Computed values

We ran SevenNet-0 (machine-learned potential) on AuIn5S4Se4 (P-42m, #111) and found that its cell volume is 390.3 Å³ and its number of atoms in the cell is 14.

We ran PET-MAD-S 1.6 (machine-learned potential) on indium gallium aluminum arsenide (InGa4AlAs6) (P3m1, #156) and found that its volume of the unit cell is 285.3 Å³, its number of atoms in the cell is 12 and its volume per atom is 23.78 Å³.

When strontium zirconium lead oxide (Sr2ZrPbO6) (Pmna, #53) is calculated with TM, the unit cell volume is 289.1 Å³, the number of atoms in the cell is 20 and the volume per atom is 14.46 Å³.

When Sr2Ti2AsF5 (P2/c) is calculated with r2SCAN+U, the unit-cell volume is 664.8 Å³ and the number of atoms in the cell is 40.

When InB3P3Sb (P3m1, #156) is calculated with GGA-PBEsol, the unit cell volume (8 atoms) is 127.5 Å³ and the volume per atom is 15.94 Å³.

We ran GGA-PBEsol on manganese germanide (Mn2Ge) (P63/mmc, #194) and found that its cell volume V (Z = 2) is 72.78 Å³.

When indium gallium aluminum phosphide (InGaAlP3) (Imm2, #44) is calculated with PET-OMAD-S (machine-learned potential), the cell volume (Z = 2) is 262.7 Å³ and the volume per atom is 21.89 Å³.

When D022 NbPd3 (I4/mmm) is calculated with GGA-PBEsol, the cell volume V is 119.8 Å³ and the number of atoms in the cell is 8.